Computed values

Calculations on MnFe2P [Fm-3m] with DFT-PBE yield a magnetic moment per formula unit of 4.0 μB. Calculations on Na2La2Ag(BO3)3 [Amm2] with DFT (r2SCAN) yield a net moment per formula unit of 0.00 μB. Calculations on LiScSi2O6 [C2/c] with hybrid DFT (HSE06) yield a magnetic moment per formula unit of 0.00 μB. With DFT (r2SCAN), we obtain for Co₂MnCrO₆(OH)₂ [P1] a total spin moment of 0.00 μB/formula unit. Calculations on RbCoW₂O₈ [C2/m] with DFT (r2SCAN) (remark: another spin order may be lower) yield a net magnetic moment of 4.01 μB per formula unit. With DFT (r2SCAN), we obtain for TiCuZn₆ [P4/mmm] a total magnetic moment per formula unit of 0.30 μB. With DFT (r2SCAN), we obtain for Ba₇Cu₅ [C2/m] a total magnetic moment of 0.00 μB per formula unit. Calculations on Mn₃Pt₅ [Cmmm] with DFT (r2SCAN) yield a net magnetic moment of 4.33 μB/formula unit. Calculations on MgTiW₃N₆ [P3̄1m] with hybrid DFT (HSE06) yield a total magnetic moment per formula unit of 0.00 μB. With r2SCAN+rVV10, we obtain for YBiCo₂Se₅ [P1] a net moment of 0.00 μB per formula unit. With DFT (r2SCAN), we obtain for Na₂ZnS₂ [Ibam] a net magnetic moment of 0.00 μB/formula unit. Calculations on ZnCo2O4 [Fd-3m] with DFT (r2SCAN) yield a net moment per formula unit of 0.00 μB.